{"formula": "Bi2In2NiAg", "sg": "F222", "xc": "HSE", "conventional cell volume (Z = 4) [Å³]": 543.3, "volume per atom [Å³]": 22.64}
{"formula": "InAu3", "sg": "Pm-3m", "xc": "r²SCAN", "conventional cell volume (4 atoms) [Å³]": 73.65}
{"formula": "RhBiBr6", "sg": "C2", "xc": "rVV10", "conventional cell volume (16 atoms) [Å³]": 500.6, "volume per atom [Å³]": 31.29}
{"formula": "AuAgI2", "sg": "P-42m", "xc": "r2SCAN+rVV10", "conventional cell volume [Å³]": 262.0, "number of formula units Z": 2, "volume per atom [Å³]": 32.75}
{"formula": "In2AgNaS4", "sg": "P2/m", "xc": "HSE", "conventional cell volume [Å³]": 163.8, "number of atoms in the cell": 8, "volume per atom [Å³]": 20.47}
{"formula": "AuKC2", "sg": "P42/mmc", "xc": "HSE", "conventional cell volume (8 atoms) [Å³]": 208.6, "volume per atom [Å³]": 26.08}
{"formula": "Fe9Mo2Hf", "sg": "R-3m", "xc": "r²SCAN", "conventional cell volume (hexagonal axes, Z = 3) [Å³]": 475.2}
{"formula": "W3As4", "sg": "I4/mmm", "xc": "SevenNet-0 (machine-learned potential)", "remark": "doubtful: it relaxed to a cell whose proportions differ from the given one's by over 8%", "conventional cell volume [Å³]": 228.4, "number of formula units Z": 2}